formula  space group  functional  result
In4NAs2Sb  I-4, #82  DFT (PBEsol)  cell volume (Z = 2) 411.1 Å³
Au4CoIn2Sn  Pmm2, #25  PET-OMat-S (machine-learned potential)  cell volume (8 atoms) 163.0 Å³; volume per atom 20.37 Å³
BaMgRhGa2  P4/mmm, #123  DFT (r2SCAN)  cell volume 117.6 Å³; number of formula units Z 1
Ti2O(PO4)2  P-1, #2  DFT (r2SCAN)  cell volume (26 atoms) 397.3 Å³
CoBTe3  R-3, #148  r2SCAN+rVV10  cell volume (hexagonal axes, Z = 6) 625.5 Å³
MgCd2CuO4  Amm2, #38  DFT (PBE)  cell volume 222.9 Å³; number of formula units Z 2
K4MnAsCl3  P4/nmm, #129  DFT (PBE)  cell volume 540.4 Å³; number of atoms in the cell 18; volume per atom 30.02 Å³
TmBiO3  R-3, #148  DFT (r2SCAN)  cell volume (hexagonal axes, 30 atoms) 447.9 Å³
BaNi3Cu2  P6/mmm, #191  hybrid DFT (HSE06)  cell volume 93.29 Å³; number of formula units Z 1
elpasolite Cs2KAlF6  Fm-3m  MACE-MPA-0 (machine-learned potential)  cell volume 733.1 Å³; number of formula units Z 4; volume per atom 18.33 Å³
K4TlPu3O12  I4/m, #87  r2SCAN+U  cell volume 654.8 Å³; number of atoms in the cell 40
K4MnAuO5  Cmcm  PBE+U  cell volume (44 atoms) 757.7 Å³
ThV2H2  P6/mmm, #191  DFT (r2SCAN)  cell volume (Z = 1) 63.58 Å³; volume per atom 12.72 Å³
ordered Sc0.6In0.2Al0.2N  Imm2, #44  SevenNet-l3i5 (machine-learned potential)  cell volume (20 atoms) 226.1 Å³
alpha-NaHg  -  DFT (PBEsol)  cell volume (Z = 8) 395.4 Å³
ZrNbBi  I4/mmm, #139  TM  cell volume 264.2 Å³; number of formula units Z 4
TiTaMoB6  P-6m2, #187  DFT (r2SCAN)  cell volume (9 atoms) 78.93 Å³
Rb2SrCaP2  P-4m2, #115  DFT (PBEsol)  cell volume 204.2 Å³; number of formula units Z 1
MnCo2PdN  P4_2/mmc, #131  DFT (r2SCAN)  cell volume 114.1 Å³; number of formula units Z 2
Tl2InTi15O12Te6  P4/mmm, #123  DFT (r2SCAN)  cell volume (Z = 1) 614.9 Å³
K2PdBr3F  Amm2, #38  DFT (r2SCAN)  cell volume 396.1 Å³; number of formula units Z 2
CsCo3Te3  P6_3/m, #176  r2SCAN+rVV10  cell volume 371.6 Å³; number of atoms in the cell 14; volume per atom 26.54 Å³
La3LuSe6  Pnnm, #58  vdW-DF3-opt2  cell volume 1071 Å³; number of atoms in the cell 40
CaAl2O4  P6_3, #173  DFT (r2SCAN)  cell volume (42 atoms) 535.9 Å³